Q: What does r2SCAN+U give for trigonal Sr3CrTa2O9 in No. 164?
A: The stiffness matrix element C11 is 318 GPa, the stiffness matrix element C12 is 111 GPa, the stiffness matrix element C13 is 128 GPa, the stiffness matrix element C33 is 305 GPa, the stiffness matrix element C44 is 120 GPa and the stiffness matrix element C14 is -21.9 GPa.

Task: estimate the r2SCAN+rVV10 result for a film of Ta2AlC(0001) (P6_3/mmc) on ScPd3(111) (Pm-3m).
Answer: work per unit area to separate the interface into two free surfaces 4.52 J m-2, shortest nearest-neighbour distance across the interface 2.52 angstrom and V_CPD 0.57 eV

Task: estimate the HSE06 with spin–orbit coupling result for hole-type charge carriers in rhombohedral Sc2O3 in No. 167.
Answer: peak relaxation-time-normalized power factor at 300 K 25 ×10¹⁰ W/(m K² s), peak relaxation-time-normalized power factor at 600 K 42 ×10¹⁰ W/(m K² s) and peak relaxation-time-normalized power factor at 900 K 44 ×10¹⁰ W/(m K² s)

Task: estimate the r2SCAN result for orthorhombic DyPd2Si in No. 62.
Answer: mean net atomic charge of Dy from Bader analysis 1.66 e, mean net atomic charge of Pd from Bader analysis -0.86 e and mean net atomic charge of Si from Bader analysis 0.06 e